Simulation summary

Ge2CdBr6 [P-31m] / rev-vdW-DF2 / unit-cell volume (9 atoms): 264.7 Å³
Fr2Pd3Te4 [Fmmm] / r²SCAN+rVV10 / unit-cell volume (36 atoms): 1212 Å³
AlB2-type TaB2 / B3LYP / unit-cell volume (Z = 1): 27.84 Å³
GaAlRbCsS4 [C2] / PET-OMAD-S (machine-learned potential) / unit-cell volume (16 atoms): 464.7 Å³
NiFe3Sb4 [P2/m] / SevenNet-l3i5 (machine-learned potential) / unit-cell volume: 136.9 Å³ / number of formula units Z: 1
Nb4Ba4O11 [Cmmm] / r2SCAN meta-GGA / unit-cell volume (38 atoms): 552.1 Å³ / volume per atom: 14.53 Å³
Hf4GeAs3 [P-3m1] / r2SCAN meta-GGA / unit-cell volume: 159.0 Å³ / number of atoms in the cell: 8 / volume per atom: 19.87 Å³
NiVO(AsO4) [C2/c] / r²SCAN+U / unit-cell volume: 373.8 Å³ / number of formula units Z: 4